DFT results

| Crystal | Symmetry | System | Functional | Result |
|---|---|---|---|---|
| RaAs2O6 | P-31m | neutral As vacancy, 27-atom cell | HISS | theoretical energy separation between the highest filled and lowest empty states 1.690 eV; total magnetization of the cell 5 μB; maximum local spin moment 0.708 μB |
| La3NPSb | P21/m | Ce substitutional on La (16-fold site), 1 in 12 | HSE06 | theoretical energy separation between the highest filled and lowest empty states 0.000 eV |
| In5Ga3Te2Se6 | P3m1 | neutral Ga-on-In antisite (site 5 of 5), 48-atom cell | rVV10 | theoretical energy separation between the highest filled and lowest empty states 0.016 eV |
| In7NiSe8 | Cm | middle pair | optPBE-vdW | theoretical energy separation between the highest filled and lowest empty states 0.000 eV |
| ordered Sn0.4375Si0.0625Ge0.5 | P1 | neutral F in an interstitial position, 32-atom cell | AM05 | theoretical energy separation between the highest filled and lowest empty states 0.000 eV |
| V2Y2O7 | C2/m | S substitutional on O (site 3 of 3), 1 in 21 | HSE06 | theoretical energy separation between the highest filled and lowest empty states 1.244 eV; total magnetization of the cell 6 μB; maximum local spin moment 1.385 μB |
| Al2InScN4 | R-3m | P substitutional on N (site 4 of 5), 12.5% P | GAM | theoretical energy separation between the highest filled and lowest empty states 0.000 eV |
| AlGaInP3 | Pm | Ge substitutional on Ga (site 1 of 2), 1 in 4 | PBEsol | theoretical energy separation between the highest filled and lowest empty states 0.000 eV |
| defect antifluorite CoLi6O4 | - | - | PBEsol+SOC | theoretical energy separation between the highest filled and lowest empty states 0.521 eV |
| WLuO4Cl | P-1 | Te substitutional on Cl, 1 in 4 | HISS | theoretical energy separation between the highest filled and lowest empty states 2.157 eV; total magnetization of the cell 1 μB; maximum local spin moment 0.629 μB |
| Ga3InP2Sb2 | R3m | neutral Ga antisite on the P site (site 2 of 2), 32-atom cell | SCAN+rVV10 | theoretical energy separation between the highest filled and lowest empty states 0.000 eV |